CGaMo$_2$ (No. 166) by HSE06 (remark: without LO-TO splitting) -> highest optical phonon frequency at Γ 649 1/cm
Cd$_2$OSc$_2$ (No. 227) by r2SCAN+rVV10 -> shear modulus of elasticity 35 GPa, elastic modulus 92 GPa
CoMn$_5$ (No. 65), (1 0 0) facet, 5.2 Å thick by PBEsol (remark: doubtful) -> magnetization M 0.49 Bohr magnetons per atom
Cr$_3$NiO$_{24}$S$_6$ (No. 146) by HSE06 -> computed electronic band gap 1.03 eV
Au$_{14}$CrSb (No. 38) by r2SCAN -> enthalpy of formation 0.02 eV per atom
AlBa$_2$N$_3$Ni (No. 2) by r2SCAN -> largest atom-resolved magnetic moment 0.73 Bohr magnetons, magnetic polarization J 0.00 T, E(lowest non-FM order) − E(FM) -55 meV per magnetic atom
TaV2Sn (P4/mmm) by r2SCAN -> magnetization M 0.00 Bohr magnetons per atom
hexagonal Pt$_2$B(10-10)/monoclinic ScAl$_3$N$_4$(010) [wurtzite (11-20)] junction by r2SCAN+rVV10 -> shortest nearest-neighbour distance across the interface 1.43 Å, interface dipole Δ 2.14 eV
SiS2-type BeCl$_2$, point defect Sc$_{Be}$, in the growth limit that most favours this defect by r2SCAN+rVV10 with HSE06 band edges -> defect formation energy at mid-gap 1.96 eV
GaIn$_4$IrLa (No. 123) by r2SCAN -> electronic density of states N(E$_F$) with SO coupling 0.32 per eV per atom
Cu$_3$PS$_4$ (No. 215) by vdW-DF-cx -> computed electronic band gap 0.00 eV
AgAlLa (No. 44) by r2SCAN -> small-sphere absorption in water over the 400–700 nm range 20 μm²/μm³, small-sphere absorption in water over the 700–1350 nm range 5.2 μm²/μm³